Calculated properties

Calculations on Ti(AsO$_{4}$)F (space group C2/c, no. 15) with r²SCAN yield a m$_{h}$* (∥ b) of 2.5 m₀, a m* of holes at 16° from the c-axis of 2.9 m₀ and a m$_{h}$* (16° from a*) of 7.0 m₀.
With r2SCAN+rVV10, we obtain for francisite-type BiCu$_{3}$O$_{2}$(SeO$_{3}$)$_{2}$I a vibrational contribution to the free energy at 50 K of 58 meV/atom, a vibrational contribution to the free energy at 100 K of 55 meV/atom, a vibrational contribution to the free energy at 200 K of 41 meV/atom, a vibrational contribution to the free energy at 298 K of 19 meV/atom, a vibrational contribution to the free energy at 600 K of -86 meV/atom and a vibrational contribution to the free energy at 1000 K of -282 meV/atom.
With r²SCAN, we obtain for UZr$_{2}$TaC$_{4}$ (space group R3m, no. 160) a ρ$_{calc}$ of 10.33 g/cm³, an energy relative to competing phases of 31 meV/atom, an E$_{coh}$ per atom of 7.68 eV per atom and an electronic DOS g(E$_{F}$) of 0.43 per eV per atom.
Calculations on Ca$_{5}$ZnPb$_{3}$ (space group P6$_{3}$/mcm, no. 193) with r²SCAN yield an unscreened intraband plasma energy of 2.66 eV, a minimum unscreened ħω_p over polarizations of 1.86 eV, a lowest plasmon energy of 7.67 eV, a plasmonic quality factor −ε$_{1}$/ε$_{2}$ at 633 nm of 0.03, a solar energy absorption of an opaque layer of 46 % and a daylight transmittance of a 10 nm film of 27 %.
With r²SCAN, we obtain for Ba$_{2}$MgAu$_{7}$ (space group P-4m2, no. 115) an unscreened intraband plasma energy of 4.25 eV, a minimum unscreened ħω_p over polarizations of 4.11 eV, a plasmonic quality factor −ε$_{1}$/ε$_{2}$ at 633 nm of 0.64, a solar energy absorption of an opaque layer of 39 %, a daylight transmittance of a 10 nm film of 43 % and an energy width ΔE of the hyperbolic window of 0.00 eV.
Calculations on Al$_{4}$GeHfO$_{10}$ (space group Amm2, no. 38) (at 10 GPa) with r²SCAN yield a lowest Γ-point phonon frequency excluding acoustic modes (imaginary reported as negative) of 127.8 cm⁻¹.
Calculations on Co$_{2}$PdPt (space group P4/nmm, no. 129) with r²SCAN yield a calculated electronic band gap E$_{g}$ with SOC included of 0.00 eV.
Calculations on MgC2 (space group P42/mnm) (+0.8% biaxial strain in the (110) plane) with GGA-PBEsol yield a cell volume per atom of 12.8 Å³/atom.
Calculations on the V$_{\mathrm{Ta}}$ defect in orthorhombic BiTaO$_{4}$ with HSE yield a (-3/-2) thermodynamic transition level above the valence band edge of 1.68 eV and a (-3/-2) thermodynamic transition level below the conduction band edge of 2.78 eV.
Calculations on Sc$_{2}$OsSn (space group P4/mmm, no. 123) with r²SCAN yield a K$_{0}$ of 96 GPa.
With r2SCAN+rVV10, we obtain for the LaBr$_{2}$Cl (001) surface (space group P2$_{1}$/m, no. 11) a specific surface energy of 0.25 J/m^2.
Calculations on VW$_{5}$Cr$_{4}$ (space group P4/mmm, no. 123) with r²SCAN yield an interband contribution to ε$_{2}$ at 0.5 eV of 88, an interband contribution to ε$_{2}$ at 0.75 eV of 40, an interband contribution to ε$_{2}$ at 1 eV of 55, an interband contribution to ε$_{2}$ at 1.25 eV of 43, an interband contribution to ε$_{2}$ at 1.5 eV of 33 and an interband contribution to ε$_{2}$ at 2 eV of 29.
Calculations on LaNiB (space group P2$_{1}$3, no. 198) with r²SCAN yield a ρ$_{calc}$ of 7.19 g/cm³, an energy relative to competing phases of 86 meV/atom, an E$_{coh}$ per atom of 5.27 eV per atom and an electronic DOS g(E$_{F}$) of 0.38 per eV per atom.
With HSE, we obtain for Cu 2p3/2 in Sr$_{2}$CuO$_{3}$ (space group Immm, no. 71) a binding energy with respect to the top of the valence band of 929.78 eV.
With HSE, we obtain for Mg$_{3}$P$_{2}$ (space group Ia-3, no. 206) a calculated electronic band gap of 2.24 eV. When it is measured, the band gap is 1.6 eV (approximate value).
Calculations on CuFeCr4S8 (space group F-43m) with r²SCAN yield a rate of change of the band gap with pressure of -18.3 meV/GPa, a calculated dE_g/d ln V of 1.74 eV, a calculated direct band gap deformation potential ∂E$_{g}$,dir/∂ln V of 0.71 eV, a log-log slope of magnetic moment versus volume of 0.52 and a K of 95.0 GPa.